{"formula": "CuC2N3 (copper(I) dicyanamide)", "sg": "Cmcm, No. 63", "xc": "the study of doping limits (r2SCAN+rVV10, against HSE06's band edges)", "n-type doping limit below the conduction-band bottom [eV]": 0.62, "p-type doping limit above the valence-band top [eV]": 0.48}
{"formula": "In5SnSb3Te", "sg": "P1, No. 1", "xc": "the study of doping limits (r2SCAN, against HSE06's band edges)", "n-type doping limit below the conduction-band bottom [eV]": -0.33, "p-type doping limit above the valence-band top [eV]": 0.27, "higher doping limit [eV]": 0.27}
{"formula": "wurtzite AlN", "sg": "P63mc", "xc": "the study of doping limits (r2SCAN, against HSE06's band edges)", "n-type doping limit below the conduction-band bottom [eV]": -0.21, "p-type doping limit above the valence-band top [eV]": 0.23, "higher doping limit [eV]": 0.23}
{"formula": "AgAlGeSe4", "sg": "I-4, No. 82", "xc": "the study of doping limits (r2SCAN+rVV10, against HSE06's band edges)", "n-type doping limit below the conduction-band bottom [eV]": 0.76, "p-type doping limit above the valence-band top [eV]": 0.52, "higher doping limit [eV]": 0.76}